Calculated properties

- BaInGa3 (I-4m2, no. 119): PET-MAD-S 1.6 (machine-learned potential) cell volume (10 atoms) 241.7 Å³
- Hf4GaPb (I422, no. 97): r2SCAN+SOC unit cell volume (Z = 2) 254.3 Å³, volume per atom 21.19 Å³
- HgTi2O5 (P-1, no. 2): r2SCANh conventional cell volume 206.2 Å³, number of formula units Z 2
- YScCSe (P-3m1, no. 164): PBEsol unit-cell volume 141.9 Å³, number of formula units Z 2
- BiSeBr (P21/m): PET-MAD-S 1.6+D3(BJ) (machine-learned potential) unit cell volume (Z = 2) 192.9 Å³
- BaHfN2 (I-42d, no. 122): r²SCAN volume of the conventional unit cell (Z = 4) 305.2 Å³
- TiMnCo4Sn2 (P4/nmm): SevenNet-0 (machine-learned potential) cell volume 220.7 Å³, number of formula units Z 2
- CuAu3 (Pm-3m): r²SCAN volume of the unit cell 64.76 Å³, number of atoms in the cell 4